Within OFR2, monoclinic Mn<sub>2</sub>Ag<sub>2</sub>AsS<sub>6</sub> (space group C2/m) (AFM stacking of FM (100) layers) (remark: doubtful: it includes the strain energy of another functional's geometry) is found to have an energy relative to the ferromagnetic start of -93.40 meV per Mn atom.